DFT results

VTaCu2Ag2Cs2Te8 (P2_1) (temperature: 300) was studied in r²SCAN+rVV10, where its lattice thermal conductivity in its best direction at 300 K by the Boltzmann equation in r2SCAN equals 0.45 W/(m K), its mean lattice thermal conductivity with one isotope of each element at 300 K by the Boltzmann equation in r2SCAN equals 0.37 W/(m K), its share of the heat-carrying phonons' scattering that is by four-phonon collisions at 300 K by the Boltzmann equation in r2SCAN equals 15.7 %, its free path beyond which half of the heat is carried at 300 K by the Boltzmann equation in r2SCAN equals 13.8 nm, its lattice thermal conductivity along a at 300 K by the Boltzmann equation in r2SCAN equals 0.23 W/(m K) and its lattice thermal conductivity along b at 300 K by the Boltzmann equation in r2SCAN equals 0.45 W/(m K).
In experiments on YAlO3 (Pnma), the thermal conductivity is 11 W/(m K) (orthorhombic, single crystal, 300 K, undoped). orthorhombic yttrium monoaluminate (temperature: 300, grain: 20) was studied in r2SCAN, where its lattice thermal conductivity in its best direction at 300 K by the Boltzmann equation in r2SCAN equals 12.53 W/(m K), its mean lattice thermal conductivity with one isotope of each element at 300 K by the Boltzmann equation in r2SCAN equals 11.41 W/(m K), its share of the heat-carrying phonons' scattering that is by four-phonon collisions at 300 K by the Boltzmann equation in r2SCAN equals 3.1 %, its free path beyond which half of the heat is carried at 300 K by the Boltzmann equation in r2SCAN equals 91.3 nm, its lattice thermal conductivity along a at 300 K by the Boltzmann equation in r2SCAN equals 11.72 W/(m K) and its lattice thermal conductivity along b at 300 K by the Boltzmann equation in r2SCAN equals 9.90 W/(m K).
copper antimony ditelluride (CuSbTe2) (P3m1) was studied in r²SCAN+rVV10, where its lattice thermal conductivity in its best direction at 300 K by the Boltzmann equation in r2SCAN equals 1.54 W/(m K).
copper magnesium tin selenide (Cu2MgSnSe4) (I-42m) (temperature: 300) was studied in r²SCAN+rVV10, where its lattice thermal conductivity in its best direction at 300 K by the Boltzmann equation in r2SCAN equals 4.95 W/(m K), its mean lattice thermal conductivity with one isotope of each element at 300 K by the Boltzmann equation in r2SCAN equals 4.72 W/(m K), its share of the heat-carrying phonons' scattering that is by four-phonon collisions at 300 K by the Boltzmann equation in r2SCAN equals 19.6 %, its free path beyond which half of the heat is carried at 300 K by the Boltzmann equation in r2SCAN equals 145.2 nm, its lattice thermal conductivity along a at 300 K by the Boltzmann equation in r2SCAN equals 4.95 W/(m K) and its lattice thermal conductivity along b at 300 K by the Boltzmann equation in r2SCAN equals 4.95 W/(m K).
BeAl2GeN4 (Pmn21) (temperature: 300, grain: 20) was studied in r2SCAN, where its lattice thermal conductivity in its best direction at 300 K by the Boltzmann equation in r2SCAN equals 78.90 W/(m K), its mean lattice thermal conductivity with one isotope of each element at 300 K by the Boltzmann equation in r2SCAN equals 84.62 W/(m K), its share of the heat-carrying phonons' scattering that is by four-phonon collisions at 300 K by the Boltzmann equation in r2SCAN equals 1.4 %, its free path beyond which half of the heat is carried at 300 K by the Boltzmann equation in r2SCAN equals 309.8 nm, its lattice thermal conductivity along a at 300 K by the Boltzmann equation in r2SCAN equals 78.90 W/(m K) and its lattice thermal conductivity along b at 300 K by the Boltzmann equation in r2SCAN equals 74.84 W/(m K).
Be3PtTe4 (P42/mmc) (temperature: 300) was studied in r²SCAN+rVV10, where its lattice thermal conductivity in its best direction at 300 K by the Boltzmann equation in r2SCAN equals 31.06 W/(m K), its mean lattice thermal conductivity with one isotope of each element at 300 K by the Boltzmann equation in r2SCAN equals 27.40 W/(m K), its share of the heat-carrying phonons' scattering that is by four-phonon collisions at 300 K by the Boltzmann equation in r2SCAN equals 7.2 %, its free path beyond which half of the heat is carried at 300 K by the Boltzmann equation in r2SCAN equals 92.4 nm, its lattice thermal conductivity along a at 300 K by the Boltzmann equation in r2SCAN equals 31.06 W/(m K) and its lattice thermal conductivity along b at 300 K by the Boltzmann equation in r2SCAN equals 31.06 W/(m K).
alpha-aluminium sulphide (P6_1) was studied in r2SCAN, where its lattice thermal conductivity in its best direction at 300 K by the Boltzmann equation in r2SCAN equals 8.17 W/(m K).
Within r2SCAN, In5AgTe8 (P-42m) is found to have a lattice thermal conductivity in its best direction at 300 K by the Boltzmann equation in r2SCAN of 2.29 W/(m K).
zinc(II) selenide (ZnSe) (P6_222) was studied in r²SCAN+rVV10, where its lattice thermal conductivity in its best direction at 300 K by the Boltzmann equation in r2SCAN equals 5.93 W/(m K).
SnHf3O8 (P2) (temperature: 300, grain: 1) was studied in r2SCAN, where its lattice thermal conductivity in its best direction at 300 K by the Boltzmann equation in r2SCAN equals 13.13 W/(m K), its mean lattice thermal conductivity with one isotope of each element at 300 K by the Boltzmann equation in r2SCAN equals 11.49 W/(m K), its share of the heat-carrying phonons' scattering that is by four-phonon collisions at 300 K by the Boltzmann equation in r2SCAN equals 2.8 %, its free path beyond which half of the heat is carried at 300 K by the Boltzmann equation in r2SCAN equals 58.8 nm, its lattice thermal conductivity along a at 300 K by the Boltzmann equation in r2SCAN equals 13.01 W/(m K) and its lattice thermal conductivity along b at 300 K by the Boltzmann equation in r2SCAN equals 8.49 W/(m K).
Within r²SCAN+D4, alpha-antimony tritelluride is found to have a lattice thermal conductivity in its best direction at 300 K by the Boltzmann equation in r2SCAN of 1.94 W/(m K).
Within r²SCAN+rVV10, CdTl2GeTe4 (I-42m) is found to have a lattice thermal conductivity in its best direction at 300 K by the Boltzmann equation in r2SCAN of 0.57 W/(m K).
Er4O4S3 (Amm2) was studied in r2SCAN, where its lattice thermal conductivity in its best direction at 300 K by the Boltzmann equation in r2SCAN equals 9.78 W/(m K).
rhombohedral indium zinc sulfide was studied in r²SCAN+rVV10, where its lattice thermal conductivity in its best direction at 300 K by the Boltzmann equation in r2SCAN equals 5.43 W/(m K).
Y3ScS6 (R3) was studied in r2SCAN, where its lattice thermal conductivity in its best direction at 300 K by the Boltzmann equation in r2SCAN equals 4.95 W/(m K).
Within r2SCAN, 2H-gallium(III) phosphide is found to have a lattice thermal conductivity in its best direction at 300 K by the Boltzmann equation in r2SCAN of 111.47 W/(m K) and a rise in the lattice thermal conductivity in r2SCAN at 300 K with one isotope of each element of 10.2 %.
When CoSn1.5Te1.5 (alloy, ternary skutterudite, rhombohedral, R-3) is measured, the thermal conductivity is 0.6 W/(m K) (300 K). Co2Sn3Te3 (R-3) (temperature: 300) was studied in r2SCAN, where its lattice thermal conductivity in its best direction at 300 K by the Boltzmann equation in r2SCAN equals 5.31 W/(m K), its mean lattice thermal conductivity with one isotope of each element at 300 K by the Boltzmann equation in r2SCAN equals 5.19 W/(m K), its share of the heat-carrying phonons' scattering that is by four-phonon collisions at 300 K by the Boltzmann equation in r2SCAN equals 5.0 %, its free path beyond which half of the heat is carried at 300 K by the Boltzmann equation in r2SCAN equals 89.9 nm, its lattice thermal conductivity along a at 300 K by the Boltzmann equation in r2SCAN equals 4.93 W/(m K) and its lattice thermal conductivity along b at 300 K by the Boltzmann equation in r2SCAN equals 4.93 W/(m K).
Within r²SCAN+rVV10, rock-salt calcium monotelluride is found to have a lattice thermal conductivity in its best direction at 300 K by the Boltzmann equation in r2SCAN of 11.62 W/(m K).
TiMoN2 (P63/mmc) (temperature: 300) was studied in r2SCAN (remark: without scattering by electrons; metallic, and in good metals electrons carry most of the heat; the lattice part leaves out scattering by electrons, so may be too high), where its lattice thermal conductivity in its best direction at 300 K by the Boltzmann equation in r2SCAN equals 7.68 W/(m K), its mean lattice thermal conductivity with one isotope of each element at 300 K by the Boltzmann equation in r2SCAN equals 7.46 W/(m K), its lattice thermal conductivity along a at 300 K by the Boltzmann equation in r2SCAN equals 7.68 W/(m K), its lattice thermal conductivity along b at 300 K by the Boltzmann equation in r2SCAN equals 7.68 W/(m K) and its lattice thermal conductivity along c at 300 K by the Boltzmann equation in r2SCAN equals 5.56 W/(m K).
half-Heusler TaFeSb (F-43m) was studied in r2SCAN, where its lattice thermal conductivity in its best direction at 300 K by the Boltzmann equation in r2SCAN equals 31.01 W/(m K).
Os3Ge4As3 (Im-3m) (temperature: 300) was studied in r²SCAN+rVV10, where its lattice thermal conductivity in its best direction at 300 K by the Boltzmann equation in r2SCAN equals 13.43 W/(m K), its mean lattice thermal conductivity with one isotope of each element at 300 K by the Boltzmann equation in r2SCAN equals 15.45 W/(m K), its share of the heat-carrying phonons' scattering that is by four-phonon collisions at 300 K by the Boltzmann equation in r2SCAN equals 2.9 %, its free path beyond which half of the heat is carried at 300 K by the Boltzmann equation in r2SCAN equals 67.0 nm, its lattice thermal conductivity along a at 300 K by the Boltzmann equation in r2SCAN equals 13.43 W/(m K) and its lattice thermal conductivity along b at 300 K by the Boltzmann equation in r2SCAN equals 13.43 W/(m K).
BeZnTe2 (P-4m2) was studied in r²SCAN+rVV10, where its lattice thermal conductivity in its best direction at 300 K by the Boltzmann equation in r2SCAN equals 22.62 W/(m K).
Within r²SCAN+rVV10, ZnCd4Te5 (R3m) is found to have a lattice thermal conductivity in its best direction at 300 K by the Boltzmann equation in r2SCAN of 3.79 W/(m K).
Within r²SCAN+rVV10, stannite Cu2CdSiTe4 (I-42m) is found to have a lattice thermal conductivity in its best direction at 300 K by the Boltzmann equation in r2SCAN of 5.43 W/(m K).
Within r2SCAN, ZnIn2GeN4 (Pc) (temperature: 300) is found to have a lattice thermal conductivity in its best direction at 300 K by the Boltzmann equation in r2SCAN of 40.03 W/(m K), a mean lattice thermal conductivity with one isotope of each element at 300 K by the Boltzmann equation in r2SCAN of 37.93 W/(m K), a share of the heat-carrying phonons' scattering that is by four-phonon collisions at 300 K by the Boltzmann equation in r2SCAN of 4.1 %, a free path beyond which half of the heat is carried at 300 K by the Boltzmann equation in r2SCAN of 305.7 nm, a lattice thermal conductivity along a at 300 K by the Boltzmann equation in r2SCAN of 36.81 W/(m K) and a lattice thermal conductivity along b at 300 K by the Boltzmann equation in r2SCAN of 32.75 W/(m K).
Li3LuP2 (P-3m1) was studied in r2SCAN, where its lattice thermal conductivity in its best direction at 300 K by the Boltzmann equation in r2SCAN equals 4.77 W/(m K).
Ta4Cu2O11 (C2/c) was studied in r2SCAN, where its lattice thermal conductivity in its best direction at 300 K by the Boltzmann equation in r2SCAN equals 2.13 W/(m K).
kesterite-type CZGS (temperature: 300) was studied in r2SCAN, where its lattice thermal conductivity in its best direction at 300 K by the Boltzmann equation in r2SCAN equals 8.47 W/(m K), its mean lattice thermal conductivity with one isotope of each element at 300 K by the Boltzmann equation in r2SCAN equals 8.52 W/(m K), its share of the heat-carrying phonons' scattering that is by four-phonon collisions at 300 K by the Boltzmann equation in r2SCAN equals 13.3 %, its free path beyond which half of the heat is carried at 300 K by the Boltzmann equation in r2SCAN equals 157.2 nm, its lattice thermal conductivity along a at 300 K by the Boltzmann equation in r2SCAN equals 8.47 W/(m K) and its lattice thermal conductivity along b at 300 K by the Boltzmann equation in r2SCAN equals 8.47 W/(m K).
SrGe2As2 (P4_2mc) (temperature: 300) was studied in r2SCAN, where its lattice thermal conductivity in its best direction at 300 K by the Boltzmann equation in r2SCAN equals 1.08 W/(m K), its mean lattice thermal conductivity with one isotope of each element at 300 K by the Boltzmann equation in r2SCAN equals 1.07 W/(m K), its share of the heat-carrying phonons' scattering that is by four-phonon collisions at 300 K by the Boltzmann equation in r2SCAN equals 13.5 %, its free path beyond which half of the heat is carried at 300 K by the Boltzmann equation in r2SCAN equals 25.2 nm, its lattice thermal conductivity along a at 300 K by the Boltzmann equation in r2SCAN equals 1.08 W/(m K) and its lattice thermal conductivity along b at 300 K by the Boltzmann equation in r2SCAN equals 1.08 W/(m K).